Computed values

r2SCAN+rVV10 predicts that C5H8N4O4 in #9 has an energy above hull of 61 meV/atom, a cohesive energy of 4.78 eV/atom and a density of 1.67 g/cm³.
HSE06 with spin–orbit coupling predicts that negative charge carriers (e⁻) in Ca5GeSe6 in #12 has a Seebeck coefficient at 600 K (doping 1e+18 per cm³) of -582 μV/K, a Seebeck coefficient at 600 K (doping 1e+19 per cm³) of -385 μV/K, a Seebeck coefficient at 600 K (doping 1e+20 per cm³) of -196 μV/K and a Seebeck coefficient at 600 K (doping 1e+21 per cm³) of -53 μV/K.
r2SCAN with HSE06 band edges gives interstitial Be in Na2BeB2O5 in C2/c an emission width at 300 K (hole capture at charge -1) of 0.93 eV.
r2SCAN gives La2MgZn3 in #164 a mean Bader charge (La) of 1.16 e, a mean Bader charge (Mg) of 1.37 e and a mean Bader charge (Zn) of -1.23 e.